crystal  space group  system  functional  Λ_median of heat-carrying phonons [nm]  median heat-carrier speed [km/s]  median phonon lifetime (heat-carrying modes) [ps]
ScCr2VO6  R3  T = 600 K  r²SCAN+U  23  4.2  4.6
α-vanadia  Pmmn  T = 300 K  r²SCAN+rVV10  15  3.3  4.6
Zr3Pd4Bi2Sb2  I-42m  T = 600 K  r2SCAN meta-GGA  52  2.0  20
CaLaCoNbO6  Pc  T = 300 K  r²SCAN+U  35  3.2  10
gamma-magnesium orthogermanate  -  T = 300 K  r2SCAN meta-GGA  120  4.7  21
YAlWO6  P-31c  T = 600 K  r2SCAN meta-GGA  15  3.1  4.2
BaMgO2  P3121  T = 300 K  r2SCAN meta-GGA  68  2.7  24
AgTaWO6  R3  T = 600 K  r2SCAN meta-GGA  2.2  2.7  0.88
SrPdVO5  P-1  T = 600 K  r2SCAN meta-GGA  9.7  2.8  3.2
bismuth scandium oxide  Pnma  T = 300 K  r2SCAN meta-GGA  19  2.5  9.6
ZrSnSe4  Imm2  at 600 K  r²SCAN+rVV10  14  1.9  6.5
manganese(III) arsenate  P21/c  T = 600 K  r²SCAN+U  4.0  2.5  1.6